Ba2Sb2S5 in P21/c by PBEsol -> hole effective mass (harmonic mean over directions) 0.755 m₀, Voigt–Reuss–Hill shear modulus 16.39 GPa, Hill Young's modulus EH 41.20 GPa, Hill-averaged Poisson ratio 0.257, longitudinal wave velocity of the polycrystalline aggregate 3.309 km/s
CaFe4B4 in P42/n by r²SCAN -> average Bader volume of Ca 12.1 Å³, average Bader volume of Fe 10.7 Å³, average Bader volume of B 10.1 Å³
melt-quenched amorphous Al0.68Mg0.23Si0.09O1.43 by r²SCAN+rVV10 (remark: a learned potential made the glass; this method failed its lab check; its conductivities tend to be low) -> Allen–Feldman thermal conductivity κAF at T = 100 K 0.573 W/(m·K), Allen–Feldman thermal conductivity κAF at T = 150 K 0.901 W/(m·K), Allen–Feldman thermal conductivity κAF at T = 200 K 1.15 W/(m·K), Allen–Feldman thermal conductivity κAF at T = 250 K 1.32 W/(m·K), Allen–Feldman thermal conductivity κAF at T = 400 K 1.61 W/(m·K), Allen–Feldman thermal conductivity κAF at T = 500 K 1.70 W/(m·K)
Mg2Hg5S7 in R3m by r²SCAN+rVV10+SOC -> calculated electronic band gap 0.4 eV
TiIrAl in P-62m by r²SCAN -> shear modulus of elasticity 90.8 GPa, Young's modulus (Y) 236 GPa, negative ratio of transverse to axial strain 0.30, mass density 9.80 g cm⁻³, inverse volume compressibility 193 GPa, AU 0.12
Ba2CuO2Se in P4/mmm by r²SCAN -> phonon free energy Fph(50 K) 34 meV per atom, phonon free energy Fph(100 K) 31 meV per atom, phonon free energy Fph(200 K) 12 meV per atom, phonon free energy Fph(298 K) -17 meV per atom, phonon free energy Fph(600 K) -148 meV per atom, phonon free energy Fph(1000 K) -381 meV per atom
Ca3CdS4 in P4/mmm by r²SCAN -> hole effective mass in the ab plane 0.40 m₀
BaCrSbO6 in P312 by r²SCAN+U -> average chromium spin moment with its induced spin polarisation included 1 μB